DFT (r2SCAN) run on Sr5Ga6O14 in Cmc21 finished: unit cell volume = 1477 Å³, number of atoms in the cell = 100
DFT-PBE run on orthorhombic LaAsSe in Pnma finished: unit cell volume (Z = 4) = 309.1 Å³
DFT (r2SCAN) run on monoclinic Zr₂Ta₄Mo₂Si₃Ge in C2 finished: unit cell volume = 397.5 Å³, number of formula units Z = 2
PET-OMAD-S (machine-learned potential) run on tetragonal MgCdSi₂P₄ in I4̄ finished: unit cell volume = 333.0 Å³, number of atoms in the cell = 16
DFT-PBEsol run on SnC in R-3m finished: unit cell volume (hexagonal axes) = 197.2 Å³, number of formula units Z = 6, volume per atom = 16.43 Å³
r²SCAN+rVV10 run on cubic Rb₂AgTbCl₆ in Fm3̄m finished: unit cell volume = 1182 Å³, number of formula units Z = 4
PET-OMAD-S (machine-learned potential) run on monoclinic In₂Ga₂STe₅ in Cm finished: unit cell volume (20 atoms) = 620.6 Å³
SevenNet-l3i5+D3(BJ) (machine-learned potential) run on CdCl2-type MgCl₂ finished: unit cell volume (hexagonal axes, 9 atoms) = 197.8 Å³
DFT (LDA) run on PbSi2CGe2 in Cm finished: unit cell volume (Z = 2) = 232.0 Å³
PET-MAD-S 1.6 (machine-learned potential) run on TiTa2Mo in P42/mmc finished: unit cell volume (16 atoms) = 275.9 Å³
PET-MAD-S 1.6+D3(BJ) (machine-learned potential) run on wurtzite CuBr finished: unit cell volume = 88.44 Å³, number of formula units Z = 2, volume per atom = 22.11 Å³
DFT (r2SCAN) run on B19 MgCd finished: unit cell volume = 83.52 Å³, number of formula units Z = 2
CHGNet 0.3.0 (machine-learned potential) run on orthorhombic SiGe₇ in Pmm2 finished: unit cell volume (8 atoms) = 187.5 Å³
SevenNet-0+D3(BJ) (machine-learned potential) run on Li2GeF6 in P-31m finished: unit cell volume = 89.07 Å³, number of atoms in the cell = 9
DFT (r2SCAN) run on full-Heusler TiFe2Ge in Fm-3m finished: unit cell volume (Z = 4) = 189.0 Å³
DFT-PBEsol run on monoclinic CsRbK₂Au₂P₂ in Pm finished: unit cell volume = 237.0 Å³, number of formula units Z = 1
hybrid DFT (HSE06) run on orthorhombic LiCu₃O₂ in Ibam finished: unit cell volume = 269.3 Å³, number of formula units Z = 4
DFT (r2SCAN) run on skutterudite LaRu₄Sb₁₂ finished: unit cell volume = 814.0 Å³, number of atoms in the cell = 34
DFT-PBEsol run on monoclinic Cu₂HgSnSeS₂Te in Cm finished: unit cell volume = 378.4 Å³, number of formula units Z = 2
DFT (r2SCAN) run on monoclinic CuCoF₈ in C2/c finished: unit cell volume (40 atoms) = 470.4 Å³
hybrid DFT (HSE06) run on tetragonal CaCdZnSi₂ in I4̄m2 finished: unit cell volume = 200.9 Å³, number of atoms in the cell = 10, volume per atom = 20.09 Å³
DFT (r2SCAN) run on tetragonal Sc₃GaN₄ in I4/mmm finished: unit cell volume = 175.4 Å³, number of formula units Z = 2
PET-MAD-S 1.6 (machine-learned potential) run on In5N2PSbAs in Cm finished: unit cell volume (Z = 2) = 456.6 Å³
DFT (r2SCAN) run on orthorhombic CsTm₂Cu₃Se₅ in Cmcm finished: unit cell volume = 1022 Å³, number of formula units Z = 4, volume per atom = 23.23 Å³
DFT (r2SCAN) run on tetragonal Ti₂NbRh₂Au₂ in I4/mmm finished: unit cell volume = 223.9 Å³, number of formula units Z = 2
DFT (r2SCAN) run on tetragonal YPt₃Ge in P4mm finished: unit cell volume = 93.20 Å³, number of atoms in the cell = 5
rMS-RPBEl run on cubic LuRuZn₄ in F4̄3m finished: unit cell volume (Z = 4) = 361.5 Å³
PET-OMat-S+D3(BJ) (machine-learned potential) run on monoclinic C₂H₇ClN₄O₅ in P2₁/c finished: unit cell volume (Z = 4) = 722.5 Å³
DFT-PBEsol run on trigonal YAlWS₆ in P312 finished: unit cell volume = 187.4 Å³, number of atoms in the cell = 9, volume per atom = 20.82 Å³
DFT (r2SCAN) run on Cs6CaF8 in R-3 finished: unit cell volume (hexagonal axes, Z = 3) = 1088 Å³
DFT-PBEsol run on hexagonal Pb₃C₂Ge in P6₃mc finished: unit cell volume (Z = 2) = 268.8 Å³, volume per atom = 22.40 Å³
DFT (r2SCAN) run on orthorhombic CaYCuS₃ in Pnma finished: unit cell volume (24 atoms) = 475.7 Å³